First-principles data

Rb4ClBr3 (space group No. 221) by vdW-DF2 => volume of the unit cell 332.0 Å³, number of atoms in the cell 8, volume per atom 41.50 Å³
C5H4Cl2OS2 (space group No. 15) by r2SCAN+D3(BJ)-ATM => unit cell volume 802.0 Å³, number of atoms in the cell 56, volume per atom 14.32 Å³
Na5MgSiAs (space group P-6m2) by PBE => volume of the unit cell (Z = 1) 196.6 Å³
anatase HfO2 by revTPSS => volume of the conventional unit cell 168.0 Å³, number of formula units Z 4
Cs5Na4Ce3F18 (space group No. 8) by r2SCAN+U => cell volume 1160 Å³, number of atoms in the cell 60
ZrSiC2 (space group No. 156) by PBE => conventional cell volume 215.5 Å³, number of atoms in the cell 16
BaSn2 (space group No. 227) by LAK => volume of the unit cell 818.4 Å³, number of atoms in the cell 24, volume per atom 34.10 Å³
RhSi (space group No. 14) by PBE => cell volume (8 atoms) 107.5 Å³
TiMo5 (space group Cmmm) by r2SCAN+SOC => unit cell volume 187.2 Å³, number of atoms in the cell 12
Hg5S3SeTe (space group No. 160) by PET-OMat-S (machine-learned potential) => unit cell volume (hexagonal axes) 888.1 Å³, number of formula units Z 3
C54 TiGe2 (space group No. 70) by PBE => conventional cell volume (24 atoms) 387.1 Å³
Au2AgGa (space group No. 139) by HSE06 => volume of the conventional unit cell 137.6 Å³, number of atoms in the cell 8, volume per atom 17.20 Å³